DFT results

crystal & symmetry & theory & result \\
\hline
PbSnSi$_2$Ge$_4$ & Cm & GFN1-xTB (tight binding) & unit cell volume 419.0 Å³; number of atoms in the cell 16; volume per atom 26.19 Å³ \\
Cu$_3$Ba$_2$NaS$_5$ & C2/m & r2SCAN+D4 & unit cell volume (44 atoms) 926.2 Å³; volume per atom 21.05 Å³ \\
IrNiHfMg & F-43m & r²SCAN & unit cell volume (16 atoms) 247.7 Å³; volume per atom 15.48 Å³ \\
VNbO$_5$ & P4/nmm & HSE & unit cell volume (14 atoms) 188.5 Å³ \\
CaTiO3 & R3c & r2SCAN+D3(BJ) & unit cell volume (hexagonal axes) 335.8 Å³; number of atoms in the cell 30 \\
ordered Mg$_{0.5}$Cd$_{0.5}$Se$_{0.5}$S$_{0.5}$ & I4$_1$md & r²SCAN & unit cell volume 327.5 Å³; number of atoms in the cell 16; volume per atom 20.47 Å³ \\
AgPdSrSb$_2$ & I-4m2 & r2SCAN+rVV10 & unit cell volume 244.7 Å³; number of atoms in the cell 10 \\
Al$_4$Ni$_3$Ag & Cmmm & LDA & unit cell volume (16 atoms) 198.2 Å³ \\